Simulation summary

Compound & Space group & Theory & Result \\
\hline
C18H13N5 & P-1 & r²SCAN+rVV10 & nearest neighbours (C–H) 1.08 Å; nearest neighbours (C–N) 1.16 Å; nearest neighbours (C–C) 1.39 Å \\
RuY2LiO6 & P21/c & MACE-MPA-0 (machine-learned potential) & shear modulus (Hill average) 56.44 GPa; Young's modulus (Hill average) 146.3 GPa; Poisson's ratio (Hill average) 0.296; longitudinal speed of sound in a polycrystal 5.962 km/s; transverse speed of sound in a polycrystal 3.207 km/s; elastic Debye temperature 471.5 K \\
ordered Sr0.5Ca0.5Ir2Ge2 & Cmmm & HSE & energy of formation -0.77 eV per atom \\
ordered In0.2Al0.8As & P21 & r²SCAN+rVV10 & shear modulus 41 GPa; Young's modulus 103 GPa \\